First-principles data

Ba3PbS (Pnma) by GGA-PBE => cell volume V (Z = 4) 855.2 Å³
rock-salt NaCl by LDA => cell volume V (Z = 4) 165.1 Å³
CrWI6 (R3) by r2SCAN+rVV10 => cell volume V (hexagonal axes) 835.4 Å³, number of atoms in the cell 24
Cs2HgPu3O12 (P-1) by r2SCAN+U => cell volume V 327.6 Å³, number of formula units Z 1
rock-salt lanthanum monoselenide by r²SCAN => cell volume V 227.7 Å³, number of atoms in the cell 8
LiCr2O4 (C2/c) by r2SCAN+U => cell volume V (28 atoms) 276.1 Å³
Pb8Te7I2 (Cm) by GGA-PBEsol => cell volume V (Z = 2) 1207 Å³
Mg4Pd3Zn (R-3m) by optPBE-vdW => cell volume V (hexagonal axes) 397.8 Å³, number of atoms in the cell 24
YScIn2N4 (R-3m) by MACE-MPA-0 (machine-learned potential) => cell volume V (hexagonal axes, Z = 3) 313.5 Å³
half-Heusler lithium zinc nitride by GGA-PBEsol => cell volume V (12 atoms) 114.2 Å³
NbRe3S6Se2 (P3m1) by LDA => cell volume V (12 atoms) 208.0 Å³
MgLaZn2In (F222) by r²SCAN => cell volume V (60 atoms) 1352 Å³
Sc6Pd7Al16 (Fm-3m) by r²SCAN => cell volume V (116 atoms) 1936 Å³
TiRu3 (I4/mmm) by GGA-PBEsol => cell volume V (8 atoms) 110.6 Å³
Li2Fe3PtO8 (R-3m) by r2SCAN+U => cell volume V (hexagonal axes) 449.4 Å³, number of formula units Z 3
cubic double perovskite Sr2CrNbO6 by r2SCAN+rVV10 => cell volume V 485.6 Å³, number of formula units Z 4, volume per atom 12.14 Å³